r2SCAN+U gives Nb2Co2Ba5O14 (P-3m1) an atomic volume of 15.4 Å³ per atom.